Calculated properties

Task: estimate the r2SCAN meta-GGA result for Ca2Ag7Al12 in P-6.
Answer: N_3d(E$_{F}$) of Ca in states/(eV·Ca atom) 0.28, N_4d(E$_{F}$) of Ag in states/(eV·Ag atom) 0.062 and N_3p(E$_{F}$) of Al in states/(eV·Al atom) 0.31

Task: estimate the GW (G₀W₀@r²SCAN) result for SO$_{3}$ in P2$_{1}$/c.
Answer: theoretical band-gap energy 9.5 eV

Task: estimate the r²SCAN+rVV10 result for CuZnTe$_{2}$ in I-42d.
Answer: density of states at the Fermi level with spin-orbit coupling 0.57 per eV per atom

Q: What does r2SCAN meta-GGA give for GeSi$_{7}$ in R3?
A: The single-crystal elastic constant C33 is 185.8 GPa, the single-crystal elastic constant C44 is 73.28 GPa, the Poisson's ratio (Voigt–Reuss–Hill average) is 0.178, the theoretical Vickers hardness (H$_{v}$, empirical model) is 11.03 GPa, the polycrystalline P-wave velocity is 7.880 km/s and the transverse wave speed c$_{T}$ in a polycrystalline solid is 4.932 km/s.

Q: What does r2SCAN meta-GGA give for HfTaAs in Pnma?
A: The avg. Bader vol. (Hf) is 15.1 Å³, the avg. Bader vol. (Ta) is 17.7 Å³ and the avg. Bader vol. (As) is 20.5 Å³.

Q: What does r²SCAN with spin–orbit coupling give for BaZnGaF$_{7}$ in P2$_{1}$/c?
A: The VB spin splitting is 0.00 meV, the valence-band linear Rashba/Dresselhaus spin-splitting coefficient is 0.00 eV Å, the magnitude of the conduction-band spin splitting is 0.00 meV and the spin-splitting coefficient α$_{CB}$ is 0.00 eV Å.

Q: What does r2SCAN meta-GGA give for MgGaSn2 in P4/mmm?
A: The density of states at the Fermi level is 0.39 per eV per atom.

Task: estimate the non-SCC DFTB (tight binding) result for SiO2 in I41/amd (-0.5% uniaxial strain along [100]).
Answer: energy difference ΔE with respect to the unstrained lattice 0.166 meV atom⁻¹ and uniaxial stress σ (positive in tension) -0.557 GPa

Task: estimate the r2SCAN meta-GGA result for Y$_{10}$Sn$_{4}$C$_{3}$ in I4/mmm.
Answer: unscreened plasma energy of the conduction electrons 1.96 eV, minimum Drude plasma frequency over polarization directions 1.13 eV, first (lowest) plasmon energy 14.15 eV, solar absorptance α$_{s}$ (opaque) 56 %, VLT (10 nm film) 30 % and hyperbolic spectral bandwidth Δ(ħω) 0.00 eV

Q: What does r²SCAN+rVV10 give for Y4SbAsSe2 in P2/m?
A: The product of resistivity and electron mean free path along the least favourable axis is 21.5 ×10⁻¹⁶ Ω m².

Task: estimate the HSE06 hybrid DFT result for MgMoN$_{2}$ in P6$_{3}$/mmc (+2% [0001] uniaxial strain).
Answer: theoretical band-gap energy 1.5 eV

Task: estimate the rev-vdW-DF2+U+SOC result for LuHBr$_{2}$ in P6$_{3}$/mmc.
Answer: harmonic average of the effective mass of holes over crystal directions 1.002 m₀